Simulation summary

compound & symmetry & system & functional & remark & result \\
\hline
cubic Mg6ZrO8 & Fm-3m, cubic & F_O, crystallographic site 24e, x/a = 0.24, y/b = 0, z/c = 0 & r2SCAN with HSE06 band edges & further charges may be stable; The perfect crystal gains by a distortion that a defect or a carrier set off in another calculation, so it is probably unstable at 0 K, and these numbers are for the undistorted form & emission linewidth at room temperature for hole capture by the 0 charge state 0.78 eV \\
NdNiSi2 & Cmcm & (111) surface, no spin & r²SCAN & - & surface energy 1.5 J m⁻² \\